Crystal	Space group	Theory	VB1–VB2 splitting [eV]
magnesium palladium fluoride (Mg2PdF8)	C2/m, no. 12	r²SCAN	0.07
copper cadmium aluminum telluride (CuCdAlTe3)	Cm, no. 8	r²SCAN+rVV10	0.20